Simulation summary

Q: What does r²SCAN give for orthorhombic cesium tetrafluoroantimonate(III) (CsSbF4) (Pbam)?
A: The me*[001] is 1.1 m0, the electron effective mass along the b axis is 4.1 m0 and the me* along a is 9.1 m0.

Task: estimate the r2SCAN+rVV10 result for tetragonal Zn2TeSe (I-42d).
Answer: ab-plane effective electron mass 0.13 m0 and me*[001] 0.12 m0

Task: estimate the r²SCAN result for monoclinic cadmium orthotellurate.
Answer: conduction-band effective mass normal to the (001) plane 0.21 m0, electron effective mass along the b axis 0.22 m0 and me* along a 0.22 m0

Task: estimate the r2SCAN+rVV10 result for rhombohedral AgNbBr6 (R-3).
Answer: ab-plane effective electron mass 1.1 m0 and me*[001] 4.0 m0

Task: estimate the r²SCAN result for monoclinic RbKPbO3 (C2/c).
Answer: me*[001] 0.45 m0, electron effective mass along the b axis 0.57 m0 and effective electron mass along a* 0.60 m0

Task: estimate the r²SCAN result for monoclinic sodium indium tungstate (NaInW2O8) (P2/c).
Answer: electron effective mass along the b axis 3.4 m0 and me*[001] 4.9 m0

Q: What does r2SCAN+U give for monoclinic MnSb2O6Te (C2/c)?
A: The electron effective mass along the b axis is 0.50 m0, the effective electron mass at 2° to the a direction is 0.68 m0 and the effective electron mass at 2° to the ab-plane normal is 8.4 m0.

Task: estimate the r²SCAN result for triclinic Na2AlSi3O8(OH) (P-1).
Answer: me* (9° from [011]) 0.50 m0, mn* at 11° to the bc-plane normal 0.51 m0 and me* (16° from [01−1]) 0.52 m0

Q: What does r²SCAN give for orthorhombic LiTi2N3 (Immm)?
A: The me* along a is 0.24 m0, the me*[001] is 0.52 m0 and the electron effective mass along the b axis is 1.6 m0.

Q: What does r2SCAN+rVV10 give for orthorhombic Rb2NaVSe4 (Fddd)?
A: The me* along a is 1.4 m0, the me*[001] is 3.2 m0 and the electron effective mass along the b axis is 8.2 m0.

Task: estimate the r2SCAN+rVV10 result for monoclinic C8H2Cl2O4Zn (P21/c).
Answer: electron effective mass along the b axis 2.5 m0 and me*[001] 4.1 m0

Q: What does r²SCAN give for tetragonal NdZnAsO (P4/nmm)?
A: The ab-plane effective electron mass is 0.19 m0 and the me*[001] is 1.1 m0.

Q: What does r²SCAN give for tetragonal Rb3Mg2H7 (I4/mmm)?
A: The ab-plane effective electron mass is 0.65 m0 and the me*[001] is 9.8 m0.

Q: What does r²SCAN give for orthorhombic sodium gallium hydride (NaGaH4) (Cmcm)?
A: The me*[001] is 0.40 m0, the me* along a is 0.93 m0 and the electron effective mass along the b axis is 1.1 m0.

Task: estimate the r2SCAN+rVV10 result for tetragonal K2TeBr2Cl4 (I4/m).
Answer: ab-plane effective electron mass 1.2 m0 and me*[001] 0.57 m0

Task: estimate the r2SCAN+U result for rhombohedral BaCo(AsO4)2 (R-3).
Answer: ab-plane effective electron mass 8.0 m0